DFT results

Formula, Space group, Method, Result
Al4P2AsSb, Cm, PBE, unit cell volume (16 atoms) 378.4 Å³
TaNb3CN, Imm2, PBEsol, conventional cell volume 164.0 Å³; number of atoms in the cell 12; volume per atom 13.67 Å³
GaB3N2P2, P3m1, PBE+D3(BJ), conventional cell volume 90.87 Å³; number of atoms in the cell 8
WIrO4, Cmmm, LDA, cell volume (Z = 2) 127.9 Å³